Computed values

Q: What does GW (G0W0 from HSE06) give for SrCd2F6 [P-31m]?
A: The calculated minimum direct band gap is 8.399 eV.

Q: What does DFT (r2SCAN) give for Ca2AgNiN2 [Pmmm]?
A: The plasma energy ħω_p is 3.24 eV, the rms band velocity at the Fermi level is 5.55 ×10⁵ m/s, the figure of merit ρ0λ is 25.9 ×10⁻¹⁶ Ω m², the lowest free-carrier plasma energy is 0.75 eV, the largest principal value of ωp is 5.48 eV and the resistivity–mean free path product along the best axis is 9.08 ×10⁻¹⁶ Ω m².

Q: What does hybrid DFT (HSE06) give for PbCrVO5 [C2/c]?
A: The calculated direct band gap is 2.93 eV and the calculated band gap in the presence of spin-orbit coupling is 2.64 eV.

Q: What does r²SCAN+rVV10 give for amorphous Ga80Sn12Si8 oxide (remark: a learned potential made the glass)?
A: The mass density is 5.212 g/cm3, the Young's modulus is 117.886 GPa, the mean cation coordination number is 4.733, the average bond distance is 1.901 Å and the formation energy per atom (E_form) is -2.054 eV per atom.

Task: estimate the DFT-PBEsol result for IrO2 [P42/mnm] (uniaxially strained by +2% along [100]).
Answer: lowest optical phonon frequency at Γ (imaginary shown as negative) 179.4 cm^-1

Q: What does DFT (r2SCAN) give for VNiRuRh [Pmmm]?
A: The ε″ (interband, 0.5 eV) is 51, the ε″ (interband, 0.75 eV) is 70, the ε″ (interband, 1 eV) is 81, the ε″ (interband, 1.25 eV) is 77, the ε″ (interband, 1.5 eV) is 68 and the ε″ (interband, 2 eV) is 51.

Task: estimate the r²SCAN+U+rVV10 result for CaMn5I12 [C2/m].
Answer: valence band edge splitting ΔEv between spin channels 0.11 eV and energy of the other spin channel's band edge above the conduction band minimum 0.11 eV

Task: estimate the r²SCAN with HSE06 band edges result for the Au2Ga/Cd2SeTe(001) contact (remark: this method failed its lab check).
Answer: n-type Schottky barrier 0.24 eV and p-type Schottky barrier 0.86 eV

Q: What does DFT (r2SCAN) give for Y2Mg2Cu [Ibam] (remark: metallic, and in good metals electrons carry most of the heat)?
A: The Pugh's ductility index (B/G) is 2.43, the longitudinal speed of sound is 4.31 km/s, the transverse sound velocity is 2.22 km/s, the average speed of sound is 2.49 km/s, the Debye temperature (ΘD) is 256 K and the κph,min is 0.58 W m⁻¹ K⁻¹.

Task: estimate the r²SCAN+U result for Bi2FeGaO6 [P21/c].
Answer: Ga 4s orbital occupancy per atom 0.5, occupied Ga 4s band center relative to the valence band maximum -6.51 eV, Ga 4p orbital occupancy per atom 0.7, occupied Ga 4p band center relative to the valence band maximum -4.68 eV, O 2p orbital occupancy per atom 5.0 and occupied O 2p band center relative to the valence band maximum -2.92 eV

Task: estimate the HSE06 + SOC result for conduction electrons in SrCaCr2O8 [I-4m2].
Answer: peak relaxation-time-normalized power factor at room temperature 4.6 ×10¹⁰ W/(m K² s), peak relaxation-time-normalized power factor at 600 K 12 ×10¹⁰ W/(m K² s) and peak relaxation-time-normalized power factor at 900 K 19 ×10¹⁰ W/(m K² s)

Q: What does hybrid DFT (HSE06) give for CuHgF4 [I4/mcm]?
A: The calculated direct band gap is 3.86 eV and the calculated band gap in the presence of spin-orbit coupling is 3.77 eV.